Compound, Space group, Case, Theory, Remark, low-frequency dielectric constant, experimental value
RbLiSnCl6, P312, pressurized to 3 GPa, PBEsol, -, 6.5, -
AgTlI4, I-4, pressurized to 3 GPa, r2SCAN+D3(BJ)-ATM, doubtful, 9.9, -
NaCuF3, P21/c, -, r2SCAN and HSE06, -, 6.3, -
Ga3VO7, R3m, "biaxial ε∥ = +1%, (11-20) plane", PBEsol, -, 10.7, -
MgCr2Te4, Fd-3m, -, r2SCAN+rVV10 and HSE06, -, 11.8, -
CsMnBr3, P63/mmc, -, r2SCAN+U+rVV10 and HSE06, -, 7.4, -
NiTi4(PO4)6, R-3, -, r2SCAN+U and HSE06, -, 11.6, -
ordered Mg0.8Cd0.2S, I-4m2, -, r2SCAN, -, 6.7, -
bixbyite In2O3, Ia-3, -, r2SCAN+D3, -, 10.4, -
α-lithium iodate, -, -, r2SCAN, -, 7.6, static permittivity 6.6 (for longitudinal-wave transducer element)
1:2 ordered perovskite barium calcium tantalate, -, -, r2SCAN, -, 45.2, "static permittivity 30 (perovskite, ceramic, microwave, 7 GHz)"
Na4LiInO4, C2, -, PBEsol, doubtful, 8.7, -
Ca4ZnSe5, I-4m2, -, r2SCAN, -, 7.2, -
SrMg3SnN4, Cm, -, r2SCAN, -, 18.0, -
fluorite cadmium fluoride, Fm-3m, -, PBE0, -, 8.8, "static permittivity 8.33 (300 K, 100 kHz to 10 MHz)"
BaCaMgP2, Cmc2_1, -, r2SCAN and r2SCAN+rVV10, -, 16.5, -